DFT results

- NbRh₃ (P6₃/mmc, hexagonal): r2SCAN cell volume V (Z = 2) 115.6 Å³
- Sr₄Zn₂TaSbO₁₀F₂ (Cm, monoclinic): r2SCAN unit cell volume (Z = 2) 521.6 Å³, volume per atom 13.04 Å³
- CdCuO₂ (P4/nmm, tetragonal): rev-vdW-DF2 conventional cell volume 103.4 Å³, number of atoms in the cell 8
- MoSeTe (P6̄m2, hexagonal): LDA unit cell volume 132.7 Å³, number of atoms in the cell 6
- Ti₂CSi (Pmmn, orthorhombic): PBE unit cell volume 106.5 Å³, number of formula units Z 2, volume per atom 13.31 Å³
- fcc silver: SevenNet-l3i5 (machine-learned potential) cell volume V (4 atoms) 72.29 Å³, volume per atom 18.07 Å³
- SrCaNI (P6₃mc, hexagonal): PBEsol unit-cell volume (8 atoms) 192.5 Å³
- H₄CoNBr₃ (P6₃, hexagonal): PET-OMat-S (machine-learned potential) conventional cell volume (Z = 2) 302.3 Å³
- CdZnSe₂ (R3m, rhombohedral): PBEsol unit cell volume (hexagonal axes, 12 atoms) 302.3 Å³, volume per atom 25.19 Å³
- Ti₆Ta₅NbN₁₄ (P1, triclinic): r2SCAN volume of the unit cell 274.0 Å³, number of atoms in the cell 26
- Sr3LaMo3O12 (P-1): r2SCAN+U unit cell volume 494.4 Å³, number of formula units Z 2
- Mg₂AlNbO₆ (Fm3̄m, cubic): PBEsol unit cell volume (Z = 4) 431.8 Å³
- TiRuO₃ (R3c, rhombohedral): PBE+U cell volume (hexagonal axes) 317.8 Å³, number of atoms in the cell 30
- Hf₃Ru (Pm3̄n, cubic): LDA volume of the conventional unit cell 145.2 Å³, number of formula units Z 2
- HfSnS₄ (I2₁2₁2₁, orthorhombic): PBE unit cell volume 1214 Å³, number of atoms in the cell 48
- TiNbRh₄Al₂ (Pmm2, orthorhombic): SevenNet-l3i5 (machine-learned potential) cell volume V (Z = 1) 120.2 Å³, volume per atom 15.02 Å³
- Hf4InGaN2 (P-6m2): PBEsol conventional cell volume (8 atoms) 125.7 Å³, volume per atom 15.71 Å³
- Ag₂Sn (Cmcm, orthorhombic): SevenNet-0 (machine-learned potential) (remark: doubtful: it relaxed to a cell whose proportions differ from the given one's by over 8%) volume of the unit cell 246.4 Å³, number of atoms in the cell 12
- Nb₆VAl (Pm3̄, cubic): r2SCAN conventional cell volume (8 atoms) 138.2 Å³
- rosiaite-type NiSb2O6 (P-31m): SevenNet-0 (machine-learned potential) unit cell volume (9 atoms) 106.6 Å³
- Cr₄CP₃ (C2, monoclinic): PBEsol cell volume (Z = 4) 343.0 Å³
- Sr2MnSF4 (P63/mmc): r2SCAN+U conventional cell volume 282.4 Å³, number of formula units Z 2
- Hf3GeN (Cmcm): r2SCAN unit cell volume 322.4 Å³, number of atoms in the cell 20
- TiRhCu (C2/c): rMS-RPBEl conventional cell volume 167.0 Å³, number of atoms in the cell 12
- Nb₂Ga (P6̄2m, hexagonal): PBEsol unit cell volume (Z = 3) 152.1 Å³
- Cs₄RbBr₅ (R3̄m, rhombohedral): HSEsol conventional cell volume (hexagonal axes) 1362 Å³, number of formula units Z 3
- L10 PtZn: r2SCAN cell volume (Z = 1) 28.30 Å³
- ScPtAuAl (F4̄3m, cubic): PBEsol unit cell volume 264.0 Å³, number of formula units Z 4
- Li2CdSnSe4 (Pmn21): r2SCAN+rVV10 unit cell volume 413.1 Å³, number of formula units Z 2, volume per atom 25.82 Å³
- Na₃Li(CN₂)₂ (R3̄, rhombohedral): r2SCAN unit cell volume (hexagonal axes) 815.4 Å³, number of atoms in the cell 60, volume per atom 13.59 Å³
- TeO3 (R-3c): MS-B86bl unit-cell volume (hexagonal axes, Z = 6) 290.3 Å³
- monteponite (cadmium oxide): BEEF-vdW unit cell volume 110.2 Å³, number of atoms in the cell 8